{"compound": "tetragonal NiAu2Zn3", "space_group": "P4/mmm", "method": "HISS", "cell volume (Z = 1) [Å³]": 86.42}
{"compound": "AgCu2PSe4", "space_group": "I-42m", "method": "r²SCAN", "cell volume (Z = 2) [Å³]": 348.0, "volume per atom [Å³]": 21.75}
{"compound": "trigonal LiMn2Zn2P3", "space_group": "P3m1", "method": "r²SCAN+rVV10", "cell volume [Å³]": 140.3, "number of atoms in the cell": 8}
{"compound": "La4Cu2O", "space_group": "I4/mmm", "method": "r²SCAN+rVV10", "cell volume (14 atoms) [Å³]": 352.2}
{"compound": "Ruddlesden–Popper Sr3V2O7", "space_group": "I4/mmm", "method": "HSE", "cell volume (24 atoms) [Å³]": 299.5}
{"compound": "tetragonal Tl2BeGeS4", "space_group": "I-4", "method": "r²SCAN", "cell volume [Å³]": 374.6, "number of atoms in the cell": 16}
{"compound": "rhombohedral In4P3As", "space_group": "R-3m", "method": "HSE", "cell volume (hexagonal axes) [Å³]": 507.4, "number of atoms in the cell": 24, "volume per atom [Å³]": 21.14}
{"compound": "HfZrS2Te2", "space_group": "Cm", "method": "r²SCAN+D3(BJ)-ATM+SOC", "cell volume [Å³]": 328.2, "number of formula units Z": 2}